Simulation summary

monoclinic MoTa2Se6 [C2/m, No. 12] was studied in r2SCAN+rVV10, where its mean imaginary dielectric constant ε₂ due to interband transitions at wavelengths of 800 to 2500 nm equals 9.0.
tetragonal AgCuCaSi2 [I-4m2, No. 119] was studied in r2SCAN, where its mean imaginary dielectric constant ε₂ due to interband transitions at wavelengths of 800 to 2500 nm equals 16.
tetragonal ordered Hf1.5Zr0.5Rh [P4mm, No. 99] was studied in r2SCAN, where its mean imaginary dielectric constant ε₂ due to interband transitions at wavelengths of 800 to 2500 nm equals 33.
Within r2SCAN, HfZrCuGe4 [Cmcm] is found to have a mean imaginary dielectric constant ε₂ due to interband transitions at wavelengths of 800 to 2500 nm of 37.
HfTiSbP [P63mc] was studied in r2SCAN, where its mean imaginary dielectric constant ε₂ due to interband transitions at wavelengths of 800 to 2500 nm equals 34.
Within r2SCAN, BaMgGa2Al [I-4m2] is found to have a mean imaginary dielectric constant ε₂ due to interband transitions at wavelengths of 800 to 2500 nm of 25.
Within r2SCAN, monoclinic Nb3TeS [P21/m, No. 11] is found to have a mean imaginary dielectric constant ε₂ due to interband transitions at wavelengths of 800 to 2500 nm of 26.
Within r2SCAN, ZrZn2Ge2 [Cmcm] is found to have a mean imaginary dielectric constant ε₂ due to interband transitions at wavelengths of 800 to 2500 nm of 42.
Within r2SCAN, IrPd3Sn4 [Pm] is found to have a mean imaginary dielectric constant ε₂ due to interband transitions at wavelengths of 800 to 2500 nm of 32.
monoclinic V3Te4 [C2/m, No. 12] was studied in r2SCAN, where its mean imaginary dielectric constant ε₂ due to interband transitions at wavelengths of 800 to 2500 nm equals 10.
tetragonal AlTa4B [P4/mcc, No. 124] was studied in r2SCAN, where its mean imaginary dielectric constant ε₂ due to interband transitions at wavelengths of 800 to 2500 nm equals 28.
Within r2SCAN, Sc2Pt4AlSi [Amm2] is found to have a mean imaginary dielectric constant ε₂ due to interband transitions at wavelengths of 800 to 2500 nm of 16.